According to DFT (r2SCAN), TaVO4 [C2/m] has a unit cell volume (24 atoms) of 265.4 Å³ and a volume per atom of 11.06 Å³.
According to r2SCAN+rVV10, Bi2ZnO4 [P21/c] has a unit-cell volume (Z = 4) of 421.1 Å³ and a volume per atom of 15.04 Å³.
At the EAM (force field) level, Ta3Mo [P4/mmm] shows a volume of the conventional unit cell of 69.21 Å³, a number of atoms in the cell of 4 and a volume per atom of 17.30 Å³.
According to DFT (r2SCAN), LaSF [P-6m2] has a cell volume V of 59.76 Å³ and a number of formula units Z of 1.
According to PET-OMat-S (machine-learned potential), TaMoCSi [R3m] has a conventional cell volume (hexagonal axes, 12 atoms) of 163.8 Å³.
According to WC, Ta3Nb2C5 [C2/m] has a volume of the unit cell of 221.8 Å³, a number of atoms in the cell of 20 and a volume per atom of 11.09 Å³.
At the MS-PBEl level, MgPtIn [F-43m] shows a volume of the unit cell (12 atoms) of 253.4 Å³.
At the DFT-PBEsol level, KZnSb [P63/mmc] shows a cell volume (Z = 2) of 180.3 Å³.
At the DFT (r2SCAN) level, Ba2Sr3In6 [P-6m2] shows a unit cell volume (Z = 1) of 381.1 Å³.
At the DFT-PBEsol level, CaTiH6 [R-3m] (remark: doubtful: it relaxed to a cell whose proportions differ from the given one's by over 8%) shows a cell volume (hexagonal axes, 24 atoms) of 205.5 Å³.
At the BLYP level, ordered Hg0.5Mg0.5S [P3m1] shows a unit cell volume of 107.1 Å³ and a number of atoms in the cell of 4.
According to r2SCAN+rVV10, anti-PbCl2-type cesium sulfide has a cell volume of 467.8 Å³, a number of atoms in the cell of 12 and a volume per atom of 38.98 Å³.
At the hybrid DFT (HSE06) level, Sc2NO [R-3m] shows a cell volume V (hexagonal axes, 12 atoms) of 133.1 Å³.
According to DFT-PBEsol, KAcFeH6 [P3m1] has a volume of the conventional unit cell of 98.71 Å³ and a number of formula units Z of 1.
According to r2SCAN+rVV10, GeClF [P212121] has a conventional cell volume (12 atoms) of 249.1 Å³.
At the r2SCAN+rVV10 level, Mg3ZnSi2O8 [P-3m1] shows a volume of the conventional unit cell of 144.5 Å³ and a number of formula units Z of 1.
According to DFT-PBEsol, Pt3Pd3Ge2Si [Amm2] has a unit cell volume of 263.2 Å³ and a number of atoms in the cell of 18.
According to r2SCAN+D3(BJ)-ATM, β-Ti3Au has a unit cell volume (Z = 2) of 130.1 Å³.
At the SevenNet-l3i5 (machine-learned potential) level, IrNi3B2 [C2/m] (remark: doubtful: it relaxed to a cell whose proportions differ from the given one's by over 8%) shows a cell volume (Z = 4) of 251.7 Å³ and a volume per atom of 10.49 Å³.
At the PBEsol+D3 level, Cs2MgPbS4 [I-42m] shows a conventional cell volume (Z = 2) of 456.6 Å³ and a volume per atom of 28.54 Å³.
According to DFT (LDA), Ge2SbGaTe5 [P3m1] has a unit cell volume of 237.1 Å³ and a number of formula units Z of 1.
At the DFT-PBEsol level, VTiSi [F-43m] shows a volume of the conventional unit cell of 208.4 Å³ and a number of formula units Z of 4.
At the DFT-PBE level, Cu5S2Se2Te [R3m] shows a unit cell volume (hexagonal axes, 30 atoms) of 610.6 Å³.
At the DFT-PBEsol level, Ga2AlP3 [I-4m2] shows a volume of the unit cell (12 atoms) of 242.6 Å³.